{"compound": "monoclinic Cu2HgS2SiTe2", "space_group": "C2", "system": "F_Te center, at the allowed chemical potentials that minimize its formation energy", "method": "r2SCAN with HSE06 band edges", "remark": "further charges may be stable", "formation energy (charge +1, Fermi level at VBM) [eV]": 0.55, "formation energy (charge -1, Fermi level at VBM) [eV]": 1.87}
{"compound": "half-Heusler CoSnTa", "system": "Sb_Sn center, at the allowed chemical potentials that minimize its formation energy", "method": "r2SCAN with HSE06 band edges", "remark": "further charges may be stable", "formation energy (charge +1, Fermi level at VBM) [eV]": -1.28, "formation energy (charge 0, Fermi level at VBM) [eV]": 0.23}
{"compound": "hexagonal S2W", "space_group": "P-6m2", "system": "H_i center, at the allowed chemical potentials that minimize its formation energy", "method": "r2SCAN+rVV10 with HSE06 band edges", "formation energy (charge +1, Fermi level at VBM) [eV]": 1.42, "formation energy (charge 0, Fermi level at VBM) [eV]": 2.49, "formation energy (charge -1, Fermi level at VBM) [eV]": 3.93}
{"compound": "schafarzikite-type O4Sb2Zn", "system": "Sb_Zn center, at the allowed chemical potentials that minimize its formation energy", "method": "r2SCAN with HSE06 band edges", "formation energy (charge +3, Fermi level at VBM) [eV]": -4.44, "formation energy (charge +2, Fermi level at VBM) [eV]": -2.13, "formation energy (charge 0, Fermi level at VBM) [eV]": 2.82, "formation energy (charge -1, Fermi level at VBM) [eV]": 5.83}
{"compound": "triclinic P10Si7Sr", "space_group": "P1", "system": "C_P center, 1a position (0.35, 0.43, 0.25), optimal growth conditions for forming this defect", "method": "r2SCAN with HSE06 band edges", "formation energy (charge 0, Fermi level at VBM) [eV]": 1.99, "formation energy (charge -1, Fermi level at VBM) [eV]": 2.21}
{"compound": "monoclinic Al2As4Ca3", "space_group": "C2/c", "system": "As_Al center, at the allowed chemical potentials that minimize its formation energy", "method": "r2SCAN with HSE06 band edges", "remark": "further charges may be stable", "formation energy (charge +2, Fermi level at VBM) [eV]": 0.86, "formation energy (charge +1, Fermi level at VBM) [eV]": 0.92, "formation energy (charge 0, Fermi level at VBM) [eV]": 1.19, "formation energy (charge -1, Fermi level at VBM) [eV]": 2.29, "formation energy (charge -2, Fermi level at VBM) [eV]": 3.35}
{"compound": "AgBiSCl2", "space_group": "Cmcm", "system": "Sn on Bi's site, in the growth that favours it most", "method": "r2SCAN with HSE06 band edges", "formation energy (charge 0, Fermi level at VBM) [eV]": 1.15, "formation energy (charge -1, Fermi level at VBM) [eV]": 1.16}
{"compound": "orthorhombic F3KSr", "space_group": "Pmmn", "system": "V_Sr center, at the allowed chemical potentials that minimize its formation energy", "method": "r2SCAN with HSE06 band edges", "remark": "By its imaginary polar vibration the perfect crystal would distort at 0 K, and these numbers are for the undistorted form", "formation energy (charge 0, Fermi level at VBM) [eV]": 2.85, "formation energy (charge -1, Fermi level at VBM) [eV]": 4.22, "formation energy (charge -2, Fermi level at VBM) [eV]": 5.86}
{"compound": "PtS2", "space_group": "R-3m", "system": "interstitial Li, in the growth that favours it most", "method": "r2SCAN+rVV10 with HSE06 band edges", "formation energy (charge +1, Fermi level at VBM) [eV]": -0.37, "formation energy (charge 0, Fermi level at VBM) [eV]": 0.99, "formation energy (charge -1, Fermi level at VBM) [eV]": 2.75}
{"compound": "3C-CSi", "space_group": "F-43m", "system": "Sn_C center, at the allowed chemical potentials that minimize its formation energy", "method": "r2SCAN with HSE06 band edges", "formation energy (charge +4, Fermi level at VBM) [eV]": 6.29, "formation energy (charge +3, Fermi level at VBM) [eV]": 5.72, "formation energy (charge +2, Fermi level at VBM) [eV]": 6.04, "formation energy (charge +1, Fermi level at VBM) [eV]": 6.73, "formation energy (charge 0, Fermi level at VBM) [eV]": 7.85}
{"compound": "orthorhombic Na2O2Pd", "space_group": "Immm", "system": "O_i center, at the allowed chemical potentials that minimize its formation energy", "method": "r2SCAN with HSE06 band edges", "remark": "further charges may be stable", "formation energy (charge 0, Fermi level at VBM) [eV]": 0.84, "formation energy (charge -1, Fermi level at VBM) [eV]": 2.51, "formation energy (charge -2, Fermi level at VBM) [eV]": 5.74}
{"compound": "Al4B6O15", "space_group": "R3", "system": "Be on B's site, site 9b at 0.18 0.04 0.31, in the growth that favours it most", "method": "r2SCAN with HSE06 band edges", "remark": "further charges may be stable", "formation energy (charge 0, Fermi level at VBM) [eV]": 1.80, "formation energy (charge -1, Fermi level at VBM) [eV]": 4.27}
{"compound": "cubic AlIn3Sb4", "space_group": "P-43m", "system": "C_Sb center, at the allowed chemical potentials that minimize its formation energy", "method": "r2SCAN+rVV10 with HSE06 band edges", "formation energy (charge 0, Fermi level at VBM) [eV]": 3.02, "formation energy (charge -1, Fermi level at VBM) [eV]": 3.05}
{"compound": "triclinic GaPS3Se", "space_group": "P1", "system": "Se_Ga center, at the allowed chemical potentials that minimize its formation energy", "method": "r2SCAN with HSE06 band edges", "formation energy (charge +3, Fermi level at VBM) [eV]": 1.10, "formation energy (charge +2, Fermi level at VBM) [eV]": 0.94, "formation energy (charge +1, Fermi level at VBM) [eV]": 0.80, "formation energy (charge 0, Fermi level at VBM) [eV]": 1.79, "formation energy (charge -1, Fermi level at VBM) [eV]": 3.30}
{"compound": "Sr3Al3Ge2SbO14", "space_group": "P321", "system": "Al vacancy, in the growth that favours it most", "method": "r2SCAN with HSE06 band edges", "formation energy (charge +3, Fermi level at VBM) [eV]": 1.96, "formation energy (charge +2, Fermi level at VBM) [eV]": 2.54, "formation energy (charge +1, Fermi level at VBM) [eV]": 3.97, "formation energy (charge 0, Fermi level at VBM) [eV]": 6.57, "formation energy (charge -1, Fermi level at VBM) [eV]": 8.36, "formation energy (charge -2, Fermi level at VBM) [eV]": 10.19}
{"compound": "tetragonal Mg4SSe2Te", "space_group": "P-4m2", "system": "V_Te center, at the allowed chemical potentials that minimize its formation energy", "method": "r2SCAN+rVV10 with HSE06 band edges", "formation energy (charge +2, Fermi level at VBM) [eV]": -1.05, "formation energy (charge +1, Fermi level at VBM) [eV]": 0.15, "formation energy (charge 0, Fermi level at VBM) [eV]": 1.35, "formation energy (charge -1, Fermi level at VBM) [eV]": 3.80, "formation energy (charge -2, Fermi level at VBM) [eV]": 7.09}
{"compound": "monoclinic O2Sb2Se3Sr2", "space_group": "C2/m", "system": "N_O center, at the allowed chemical potentials that minimize its formation energy", "method": "r2SCAN with HSE06 band edges", "remark": "By its imaginary polar vibration the perfect crystal would distort at 0 K, and these numbers are for the undistorted form", "formation energy (charge 0, Fermi level at VBM) [eV]": 3.01, "formation energy (charge -1, Fermi level at VBM) [eV]": 3.01}
{"compound": "orthorhombic Ag2SeSnTe2", "space_group": "Cmc2_1", "system": "F_Te center, at the allowed chemical potentials that minimize its formation energy", "method": "r2SCAN+rVV10 with HSE06 band edges", "remark": "further charges may be stable", "formation energy (charge +1, Fermi level at VBM) [eV]": 0.97, "formation energy (charge -1, Fermi level at VBM) [eV]": 1.60}
{"compound": "double perovskite Ba2MgO6W", "space_group": "Fm-3m", "system": "V_O center, at the allowed chemical potentials that minimize its formation energy", "method": "r2SCAN with HSE06 band edges", "remark": "further charges may be stable", "formation energy (charge +2, Fermi level at VBM) [eV]": -4.95, "formation energy (charge +1, Fermi level at VBM) [eV]": -1.76, "formation energy (charge 0, Fermi level at VBM) [eV]": 2.23}
{"compound": "β-O5V2", "system": "C_O center, defect on 2e at 0.68, 0.25, 0.0, at the chemical potentials of the phases the host would decompose to", "method": "r2SCAN+rVV10 with HSE06 band edges", "formation energy (charge +4, Fermi level at VBM) [eV]": -3.12, "formation energy (charge +3, Fermi level at VBM) [eV]": -2.25}
{"compound": "tetragonal In3Ru", "space_group": "P4_2/mnm", "system": "V_Ru center, at the allowed chemical potentials that minimize its formation energy", "method": "r2SCAN with HSE06 band edges", "formation energy (charge -2, Fermi level at VBM) [eV]": 1.74}
{"compound": "Ag2ZnSiS4", "space_group": "Pc", "system": "Si on Zn's site, in the growth that favours it most", "method": "r2SCAN with HSE06 band edges", "remark": "further charges may be stable", "formation energy (charge +2, Fermi level at VBM) [eV]": -0.84, "formation energy (charge +1, Fermi level at VBM) [eV]": 0.93, "formation energy (charge 0, Fermi level at VBM) [eV]": 2.03}
{"compound": "monoclinic BaF10Te2", "space_group": "C2/c", "system": "F_i center, at the allowed chemical potentials that minimize its formation energy", "method": "r2SCAN+rVV10 with HSE06 band edges", "formation energy (charge 0, Fermi level at VBM) [eV]": 0.68, "formation energy (charge -1, Fermi level at VBM) [eV]": 3.80}
{"compound": "antiperovskite BiMg3N", "system": "Bi_N center, at the allowed chemical potentials that minimize its formation energy", "method": "r2SCAN with HSE06 band edges", "formation energy (charge +3, Fermi level at VBM) [eV]": 4.52, "formation energy (charge +2, Fermi level at VBM) [eV]": 4.04, "formation energy (charge +1, Fermi level at VBM) [eV]": 4.01, "formation energy (charge 0, Fermi level at VBM) [eV]": 4.25}